Calculated properties

compound; space group; theory; result
PrCdTl; #194; r2SCAN; "resistivity times mean free path along worst axis 24.6 ×10⁻¹⁶ Ω m²; spin polarisation of current -20 %"
Ni3RhTe8; C2/m; r2SCAN+rVV10; resistivity times mean free path along worst axis 25.7 ×10⁻¹⁶ Ω m²
Ca2Pt3Al4Si; #115; r2SCAN; resistivity times mean free path along worst axis 35.8 ×10⁻¹⁶ Ω m²
Mg8PdCu2; #71; r2SCAN; resistivity times mean free path along worst axis 14.2 ×10⁻¹⁶ Ω m²
YNiP; #187; r2SCAN; resistivity times mean free path along worst axis 15.9 ×10⁻¹⁶ Ω m²
Zr2Ni9Zn; P4/mmm; r2SCAN; "resistivity times mean free path along worst axis 35.9 ×10⁻¹⁶ Ω m²; spin polarisation of current -3 %"
V2Ru3Pt; I41/amd; r2SCAN; resistivity times mean free path along worst axis 12.7 ×10⁻¹⁶ Ω m²
Sr3Mg8Zn3; Immm; r2SCAN; resistivity times mean free path along worst axis 24.9 ×10⁻¹⁶ Ω m²
Na3Li2RuO6; C2/m; r2SCAN; "resistivity times mean free path along worst axis 76.9 ×10⁻¹⁶ Ω m²; spin polarisation of current 100 %"
Sc3Pd5Ag; #193; r2SCAN; resistivity times mean free path along worst axis 13.5 ×10⁻¹⁶ Ω m²
YGa3Al2; #15; r2SCAN; resistivity times mean free path along worst axis 25.6 ×10⁻¹⁶ Ω m²
La3Ni4Ge2; C2/m; r2SCAN; resistivity times mean free path along worst axis 45.8 ×10⁻¹⁶ Ω m²